Simulation summary

1. Ir3Ga [Imm2]: r2SCAN real part ε1 of the complex permittivity for 633 nm light 0.47, imaginary part of the dielectric function at 633 nm 33
2. Y2Mg2Ru [I4/mmm]: r2SCAN real part ε1 of the complex permittivity for 633 nm light -6.5, imaginary part of the dielectric function at 633 nm 20